Computed values

Fe5Al3 (Im-3m) | r2SCAN | theoretical E_gap: 0.00 eV